{"compound": "Co₂MgSn₂", "space_group": "Pmmn", "system": "119Sn Mössbauer effect", "method": "r²SCAN", "⟨δ⟩ relative to CaSnO₃ or SnO₂ [mm/s]": 1.65}